First-principles data

| Crystal | Symmetry | Method | Remark | Energy of mixing ΔE_mix (reference states: TlNO2 and InNO2, both in space group P3121) [meV per atom] |
|---|---|---|---|---|
| monoclinic TlIn2N3O6 | C2, no. 5 | HSE | doubtful: it includes the strain energy of another functional's geometry | -2.137 |